Computed values

* Pd3PtGe4 (Pm): DFT (r2SCAN) unit cell volume 129.8 Å³, number of atoms in the cell 8
* CsPH (C2/m): hybrid DFT (HSE06) unit cell volume (12 atoms) 339.7 Å³
* YNiCuZn (R3m): DFT-PBEsol unit cell volume (hexagonal axes) 197.2 Å³, number of atoms in the cell 12
* PdNiIn2 (P21/m): SevenNet-l3i5 (machine-learned potential) unit cell volume (Z = 2) 141.7 Å³
* CaVO3 (R-3c): DFT-PBEsol unit cell volume (hexagonal axes) 314.4 Å³, number of atoms in the cell 30
* SrScCuSeTe2 (Cmcm): hybrid DFT (HSE06) unit cell volume 622.8 Å³, number of formula units Z 4
* ScGaAl2O6 (R3): MACE-MPA-0+D3(BJ) (machine-learned potential) unit cell volume (hexagonal axes) 288.7 Å³, number of formula units Z 3, volume per atom 9.622 Å³
* rock salt BaSe (Fm-3m): PET-OMAD-S (machine-learned potential) unit cell volume (Z = 4) 282.5 Å³
* ordered GaTe0.25Se0.25S0.5 (R3m): SevenNet-0+D3(BJ) (machine-learned potential) unit cell volume (hexagonal axes) 576.8 Å³, number of atoms in the cell 24
* LaMgAuIn (F-43m): DFT (r2SCAN) unit cell volume (16 atoms) 392.8 Å³
* MnCo3 (R-3m): DFT (r2SCAN) unit cell volume (hexagonal axes) 140.6 Å³, number of formula units Z 3
* ZnAl2SiO6 (P-31m): DFT (r2SCAN) unit cell volume 99.80 Å³, number of formula units Z 1, volume per atom 9.980 Å³
* Y3Sc2AlN6 (Cmmm): hybrid DFT (HSE06) unit cell volume 305.5 Å³, number of atoms in the cell 24
* Ba2CaSn3O9 (Cmmm): DFT-PBEsol unit cell volume (30 atoms) 409.6 Å³
* CrTiSiC3 (P3m1): MS-PBEl unit cell volume (Z = 1) 70.15 Å³
* Au5Cd (R32): DFT (r2SCAN) unit cell volume (hexagonal axes, 18 atoms) 321.7 Å³, volume per atom 17.87 Å³
* AlAs: DFT-PBE unit cell volume (8 atoms) 188.5 Å³
* Li2TlCl3 (P-4m2): mBEEF unit cell volume (6 atoms) 140.4 Å³
* zinc-blende CdTe (F-43m): DFT-PBEsol unit cell volume 270.8 Å³, number of atoms in the cell 8, volume per atom 33.85 Å³
* NaBiF4 (I41/amd): SevenNet-l3i5 (machine-learned potential) unit cell volume (Z = 4) 351.3 Å³
* Rh2PtCu (I-4m2): DFT (r2SCAN) unit cell volume 109.0 Å³, number of atoms in the cell 8
* ordered Mo0.25W0.75Pt2 (C2/m): DFT-PBEsol unit cell volume 358.0 Å³, number of atoms in the cell 24
* PbSn3Te4 (Pm-3m): r2SCAN+rVV10 unit cell volume 259.0 Å³, number of formula units Z 1
* BaPtSnO4 (Pnma): DFT (r2SCAN) unit cell volume (Z = 4) 463.7 Å³
* HfZrPtAl (F-43m): DFT-PBEsol unit cell volume 282.0 Å³, number of formula units Z 4
* SrCd2SnSi (I4mm): DFT (r2SCAN) unit cell volume 254.6 Å³, number of formula units Z 2
* MgCd (Cmmm): DFT (r2SCAN) unit cell volume 167.2 Å³, number of formula units Z 4
* Y2Mo4O15 (P21/c): PBE+U unit cell volume (Z = 2) 703.1 Å³, volume per atom 16.74 Å³
* TaW7 (I4/mmm): DFT-PBEsol unit cell volume 254.1 Å³, number of atoms in the cell 16
* beta-Nb2C (P-31m): DFT (r2SCAN) unit cell volume 126.4 Å³, number of atoms in the cell 9, volume per atom 14.05 Å³
* SrSnN2 (R-3m): DFT (r2SCAN) unit cell volume (hexagonal axes) 173.3 Å³, number of formula units Z 3
* Zn7HfTaO4N5 (Cc): hybrid DFT (HSE06) unit cell volume 913.7 Å³, number of formula units Z 4, volume per atom 12.69 Å³